Simulation summary

formula; space group; case; theory; longest distance from Cs to its first shell of neighbours [Å]; strain normal to the (100) plane [%]
orthorhombic ordered Cs0.25Rb0.25Li0.5I; Imm2, No. 44; +2% biaxial strain in the (100) plane; r²SCAN; 4.863; -1.397